Calculated properties

* Ni2 Pt2 Rh1 (#83): r²SCAN net moment 3.54 μB/formula unit
* Li1 N1 Sn1 (#166): r²SCAN net moment 0.00 μB/formula unit